First-principles data

strontium lead oxide SrPbO₂ (No. 11) / HSE06 / calculated band gap: 3.18 eV
Cu₂Li₂TeO₆ (No. 12), (101̄)-oriented surface, top layer O, then 2 O / r2SCAN / Δz of surface O (positive away from the slab center): -0.14 Å
hexagonal ZrB₂(112̄0)/triclinic HfZrO₄(001) [baddeleyite (001)] / r2SCAN+rVV10 with HSE06 band edges (remark: this method failed a lab check: a barrier's change between two metals on one substrate) / barrier height ΦBn: 1.56 eV / barrier height ΦBp: 3.81 eV
Sr2Pd6BiP (Pmmn) / r2SCAN / magnitude of the Bi quadrupole coupling constant: 321 MHz / highest zero-field quadrupole resonance frequency of the Bi nuclei: 50.1 MHz / Vzz at the P nucleus: -2.62 ×10²¹ V/m² / P-site field-gradient asymmetry parameter: 0.94
V-Mn-Al compound V₁₁Mn₈Al₅ (No. 12), double counting: fixed, bands: r2scan, kelvin: 600 / r2SCAN+DMFT at 600 K with a fixed double counting, paramagnetic / calculated paramagnetic-phase band gap from dynamical mean-field theory: 0.0 eV
Zr-Ir-Zn compound ZrIr₂Zn (No. 123) / r2SCAN / cell volume per atom: 15.5 Å³ per atom
Sc-Zr-Pt-Zn compound ScZrPt₂Zn₂ (No. 164) / r2SCAN / magnitude of the Zr quadrupole coupling constant: 8.08 MHz / highest zero-field quadrupole resonance frequency of the Zr nuclei: 2.42 MHz / Vzz at the Zn nucleus: 10.4 ×10²¹ V/m² / Zn-site field-gradient asymmetry parameter: 0.00 / magnitude of the Zn quadrupole coupling constant: 30.8 MHz / highest zero-field quadrupole resonance frequency of the Zn nuclei: 9.24 MHz
soluble anhydrite (CaSO₄) (No. 180) / r2SCAN / me*: 0.66 m0
strontium beryllium oxide SrBe₃O₄ (No. 190), temperature: 300, mass of: Sr, mass: 16.0 / Boltzmann equation in r2SCAN, with Sr's mass set to 16 / directionally averaged κL at room temperature from the r2SCAN phonon BTE with one element's mass altered: 11.95 W/m-K / lattice thermal conductivity along the most conductive direction at room temperature (BTE, r2SCAN, atomic mass of one element changed): 12.11 W/m-K / κ_lat along the lowest-conductivity axis (T = 300 K, BTE, r²SCAN, mass of one atomic species changed): 11.63 W/m-K / r2SCAN-BTE phonon thermal conductivity anisotropy factor (highest/lowest direction) at room temperature after changing the atomic mass of one element: 1.04 / isotopically pure average lattice thermal conductivity at room temperature (r2SCAN, BTE, one element's mass changed): 11.97 W/m-K / average phonon linewidth-to-frequency ratio at room temperature from the r2SCAN Boltzmann transport equation with the mass of one element modified: 1.77 %
Sr2GeO4 (P21/c), N on O's site, site 4e at 0.28 0.52 0.06 / HSE06 / E(0/-) - E_VBM: 3.03 eV / E_CBM - E(0/-): 2.49 eV
CoCu6Al7 (P2/m) / MACE-MPA-0 (machine-learned potential) / G_Hill: 28.18 GPa / Hill Young's modulus EH: 78.22 GPa / ν_VRH: 0.388 / polycrystalline longitudinal sound velocity: 5.161 km/s / polycrystalline transverse sound velocity: 2.210 km/s / Debye temperature from elastic constants: 316.8 K
copper gallium scandium telluride Cu₂GaScTe₄ (No. 82) / MACE-MPA-0 (machine-learned potential) / cell volume per atom: 29.8 Å³ per atom
Li₂OHI (No. 62), H vacancy / r2SCAN with HSE06 band edges / E(+/0) - E_VBM: 1.38 eV / E_CBM - E(+/0): 4.07 eV / E(0/-) - E_VBM: 2.32 eV / E_CBM - E(0/-): 3.13 eV
manganese niobium selenide Mn₂NbSe₆ (No. 12) / r2SCAN+rVV10 / magnetization: 0.41 T / spin polarisation P(EF): 70 %
Y3RhIr2Sn3 (P-62m) / r2SCAN / electronic density of states at the Fermi level N(EF): 0.50 per eV per atom
antiperovskite Ti₃AlC(110) on a cubic BAs(110) substrate / r2SCAN+rVV10 / minimum distance across the interface d_min: 2.26 Å / interface dipole Δ: -0.941 eV
Cs2KIrO6 (Fm-3m) / PBEsol0 / calculated smallest direct gap: 2.221 eV
CaAl₂O₇B₂ (No. 167), Ca hopping between interstitial positions, ion charge: 2, path: the easiest / r2SCAN on a learned potential's paths / migration energy ΔEm: 1.11 eV
Zr-Co-Ru compound Zr₆Co₅Ru (No. 65) / r2SCAN / shear modulus μ: 68.2 GPa / Young's modulus E: 176 GPa / ν: 0.29 / crystal density: 7.82 g cm⁻³ / bulk modulus: 142 GPa / universal anisotropy: 0.02
C₄H₇ClN₂Na₂O₄S (No. 74) / r2SCAN+rVV10 / average on-site force constant of Na: 55 N/m / average on-site force constant of C: 794 N/m / average on-site force constant of O: 475 N/m / average on-site force constant of N: 808 N/m / average on-site force constant of H: 255 N/m / average on-site force constant of S: 216 N/m
Hf-Pd-Cu compound Hf₆PdCu (No. 139) / r2SCAN / intraband plasma frequency: 3.05 eV / root mean square (RMS) electron velocity on the Fermi surface: 3.07 ×10⁵ m/s / resistivity–mean free path product (ρλ): 18.3 ×10⁻¹⁶ Ω m² / lowest plasma frequency ωp: 2.85 eV / largest intraband plasma frequency: 3.15 eV / ρ × λ (best axis): 16.7 ×10⁻¹⁶ Ω m²
β-ReCl₄ / r2SCAN+rVV10 / bulk modulus: 17 GPa
gold gallium oxide AuGaO₂ (No. 166), holes / r2SCAN with spin–orbit coupling (remark: The undoped crystal's own electrons and holes change the coefficient by 10 μV/K or more up to 10¹⁸ per cm³ at 300 K, up to 10²⁰ at 600 K and up to 10²⁰ at 900 K, and the second set's often at heavier doping and lower temperature too. Those values hang on the gap, and on giving electrons and holes the same relaxation time. r2SCAN usually makes a gap too narrow. HSE06 gives these bands a gap of 0.94 eV) / maximum PF/τ at room temperature: 25 ×10¹⁰ W/(m K² s) / maximum PF/τ at 600 K: 74 ×10¹⁰ W/(m K² s) / maximum PF/τ at 900 K: 120 ×10¹⁰ W/(m K² s)
Nb4FeSi3 (I4/mcm) / r2SCAN / PDOS(EF) of niobium 4d orbitals per eV per atom of Nb: 0.47 / PDOS(EF) of iron 3d orbitals per eV per atom of Fe: 0.53 / PDOS(EF) of silicon 3p orbitals per eV per atom of Si: 0.085
cesium mercury cadmium chloride Cs₃Hg₂CdCl₉ (No. 164) / r2SCAN+rVV10 shifted to the HSE06 gap / calculated absorption threshold measured from the band-gap energy: 1.18 eV / direct optical absorption onset E_onset at 10 μm⁻¹: 4.23 eV / direct absorption coefficient at 589 nm: 0.36 per μm / ideal solar cell efficiency for a 0.5 μm thick absorber with direct absorption only: 9.5 %
Ba-Sr-Pd compound Ba₂SrPd (No. 71), (010)-oriented surface, thickness t = 9.1 Å / HSE06 (remark: doubtful: it includes the strain energy of another functional's geometry) / surface energy γ: 0.35 J/m^2
barium palladium germanide BaPd₃Ge₂ (No. 191) / r2SCAN / cell volume per atom: 19.8 Å³ per atom
TcC₃O₃Cl (No. 217) / r2SCAN+rVV10 / root-mean-square displacement of Tc along one axis at 0 K: 0.042 Å / root-mean-square displacement of C along one axis at 0 K: 0.066 Å / root-mean-square displacement of O along one axis at 0 K: 0.084 Å / root-mean-square displacement of Cl along one axis at 0 K: 0.055 Å
BiBO₃ (No. 14), neutral Bi vacancy / r2SCAN / net magnetic moment of the vacancy supercell relative to the pristine supercell: 1 Bohr magnetons
InTeS (No. 14) / PET-OMAD-S (machine-learned potential) (remark: doubtful: it relaxed to a cell whose proportions differ from the given one's by over 8%) / lowest optical-branch frequency at the BZ center (negative for an imaginary mode): 15.71 cm⁻¹
ordered In₀.₈Al₀.₂Sb (No. 82) / PBEsol / lowest optical-branch frequency at the BZ center (negative for an imaginary mode): 48.34 cm⁻¹ / mean κ_lat (T = 300 K): 8.699 W/m-K / lattice thermal conductivity κ⊥ (normal to c) at room temperature: 8.827 W/m-K / κL,c(300 K): 8.442 W/m-K / orientation-averaged phonon thermal conductivity at room temperature for isotopically pure material: 8.736 W/m-K
CdSbO₂F (No. 11), ε_biax = +1% in the (100) plane / r2SCAN+D3(BJ) / lowest optical-branch frequency at the BZ center (negative for an imaginary mode): 24.99 cm⁻¹